Simulation summary

compound, space group, functional, result
SrNaHg2, "Fm-3m, No. 225", DFT (r2SCAN), volume of the conventional unit cell 453.5 Å³; number of formula units Z 4; volume per atom 28.35 Å³
IrRh3P4S4, "R3, No. 146", DFT (r2SCAN), "unit cell volume (hexagonal axes, Z = 3) 545.7 Å³; volume per atom 15.16 Å³"
SrIrF6, "R-3, No. 148", DFT (r2SCAN), "volume of the conventional unit cell (hexagonal axes, 24 atoms) 383.0 Å³; volume per atom 15.96 Å³"
Fe3Ni5, "P2/m, No. 10", PET-OMat-S (machine-learned potential), volume of the conventional unit cell 88.90 Å³; number of formula units Z 1